DFT results

crystal & space group & theory & remark & result \\
\hline
LiZrCu4 & F-43m & r2SCAN & - & unit cell volume (Z = 4) 330.7 Å³; volume per atom 13.78 Å³ \\
SrPd2Sn2 & P4/nmm & PET-MAD-S 1.6 (machine-learned potential) & - & unit cell volume (Z = 2) 234.2 Å³ \\
Y3NiIn2Ga3 & P-62m & MACE-MPA-0 (machine-learned potential) & - & unit cell volume (Z = 1) 195.8 Å³ \\
AlMn$_2$WB$_4$ & Pmmm, No. 47 & HSE06 & doubtful & unit cell volume 77.55 Å³; number of formula units Z 1 \\
rock-salt YP & Fm-3m & PBE & - & unit cell volume 181.9 Å³; number of atoms in the cell 8 \\
FeRh2Ni & P-6m2 & PET-OMat-S (machine-learned potential) & - & unit cell volume 50.12 Å³; number of formula units Z 1; volume per atom 12.53 Å³ \\
Mo5RuPtAl & Pmm2 & PBEsol & - & unit cell volume (8 atoms) 118.8 Å³ \\
LaZn & Imma & PBEsol & - & unit cell volume 191.6 Å³; number of formula units Z 4 \\
Al$_3$Sc$_9$N$_2$ & P$\bar{3}$m1, No. 164 & r2SCAN & - & unit cell volume 259.6 Å³; number of atoms in the cell 14 \\
Cd₆SSeTe₄ & P3̄m1, #164 & vdW-DF2 & - & unit cell volume (12 atoms) 355.8 Å³; volume per atom 29.65 Å³ \\
CrFeCuO$_4$ & Imma, No. 74 & r²SCAN+U & - & unit cell volume 291.8 Å³; number of formula units Z 4 \\
In$_2$MgSe$_2$S$_2$ & P1, No. 1 & PET-MAD-S 1.6 (machine-learned potential) & - & unit cell volume (7 atoms) 190.2 Å³ \\
AlCrTi$_4$N$_2$ & P$\bar{6}$m2, No. 187 & PBEsol & - & unit cell volume 100.2 Å³; number of atoms in the cell 8 \\
Cu$_2$IrNi$_4$ & C2/m, No. 12 & HSE12s & - & unit cell volume (14 atoms) 160.3 Å³ \\
CoAuO$_2$ & P6$_3$/mmc, No. 194 & r²SCAN+rVV10 & - & unit cell volume (Z = 2) 86.65 Å³ \\
In$_8$PtPd$_3$Zr$_4$ & I4/mmm, No. 139 & PET-OMat-S (machine-learned potential) & - & unit cell volume 642.6 Å³; number of atoms in the cell 32 \\
HgTa$_5$ & P4/mmm, No. 123 & MS-PBEl & - & unit cell volume (6 atoms) 109.7 Å³ \\
Ni3P & P6322 & r2SCAN & - & unit cell volume 96.45 Å³; number of atoms in the cell 8; volume per atom 12.06 Å³ \\
Cu2PdTe2I2 & P-3m1 & r²SCAN+rVV10 & - & unit cell volume (Z = 1) 186.4 Å³; volume per atom 26.63 Å³ \\
TiPd$_2$O$_4$ & P2/m, No. 10 & HSE06 & - & unit cell volume (Z = 4) 320.0 Å³; volume per atom 11.43 Å³ \\
antifluorite potassium hexachlororhenate & - & PBE & not the ground state & unit cell volume 1020 Å³; number of atoms in the cell 36 \\
B19 WIr & Pmma & PBEsol & - & unit cell volume 58.83 Å³; number of atoms in the cell 4 \\
PbRaF$_6$ & R$\bar{3}$, No. 148 & r2SCAN & - & unit cell volume (hexagonal axes) 381.6 Å³; number of formula units Z 3 \\
NiCoGeSi & Pmn2$_1$, No. 31 & r2SCAN & - & unit cell volume 98.83 Å³; number of formula units Z 2; volume per atom 12.35 Å³ \\